First-principles data

We ran r2SCAN shifted to the HSE06 gap on tricobalt tetrasulfide (Co3S4) (space group C2/m) and found that its refractive index at 589 nm for light polarized at 32° to a is 4.08, its refractive index at 589 nm in a direction 55° from the b axis is 4.62 and its refractive index at 589 nm in a direction 37° from the b axis is 6.38.
When SiTe2Y3 (space group Immm) is calculated with r2SCAN+rVV10, the mean atomic volume is 27.8 Å³ per atom.
When CaGeO (space group P4/nmm) (on the lattice of CaGeN) is calculated with DFT-PBEsol, the bulk resistivity × MFP, c direction is 32.30 10⁻¹⁶ Ω m².
We ran DFT (r2SCAN) on CaCu (space group Cmcm) and found that its ΔHf is -0.11 eV atom⁻¹.